[rVV10] beta-KrF₂, at 2 GPa: lowest Γ-point phonon frequency excluding acoustic modes (imaginary reported as negative) = 38.06 cm-1
[DFT (PBEsol)] Zr₂GaSb₃ [P4̄m2, #115]: lowest Γ-point phonon frequency excluding acoustic modes (imaginary reported as negative) = 86.66 cm-1
[MACE-MPA-0 (machine-learned potential)] Mn₂N [P6₃/mmc, #194], +3.6% biaxial strain in the (0001) plane: lowest Γ-point phonon frequency excluding acoustic modes (imaginary reported as negative) = 100.7 cm-1
[rev-vdW-DF2] AuSnSb₂ [Cmmm, #65], at 0.5 GPa: lowest Γ-point phonon frequency excluding acoustic modes (imaginary reported as negative) = 34.49 cm-1
[DFT-LDA] O1-NiO₂ [P3̄m1, #164], +3.6% shear strain between [1-100] and [0001] (remark: doubtful: it relaxed to a cell whose proportions differ from the given one's by over 8%): lowest Γ-point phonon frequency excluding acoustic modes (imaginary reported as negative) = 511.4 cm-1
[PET-MAD-S 1.6 (machine-learned potential)] Ag₄SnSb [P4/mmm, #123], +1.5% biaxial strain in the (110) plane: lowest Γ-point phonon frequency excluding acoustic modes (imaginary reported as negative) = 37.79 cm-1
[r2SCAN meta-GGA] Ta₃Sc₂Zn [P4/mmm, #123]: lowest Γ-point phonon frequency excluding acoustic modes (imaginary reported as negative) = 53.71 cm-1
[HSE06 hybrid DFT] CdLaZnIn₂ [I4mm, #107]: lowest Γ-point phonon frequency excluding acoustic modes (imaginary reported as negative) = 60.44 cm-1